Computed values

Task: estimate the Stillinger-Weber (force field) result for Cd2SSe (R3m).
Answer: unit cell volume (hexagonal axes) 314.8 Å³ and number of formula units Z 3

Q: What does LAK give for V3C2 (P4/mbm)?
A: The unit cell volume (Z = 2) is 94.84 Å³ and the volume per atom is 9.484 Å³.